Calculated properties

crystal	functional	remark	effective work function [eV]
largely disordered LaW–a-HfO2 interface, with 4.5 O/nm² at the interface	r2SCAN meta-GGA	a learned potential made the glass; this method failed its lab check	3.468
crystalline Hf3Nb–a-HfO2 interface, with 2 O/nm² at the interface	r2SCAN meta-GGA	a learned potential made the glass; this method failed its lab check	3.572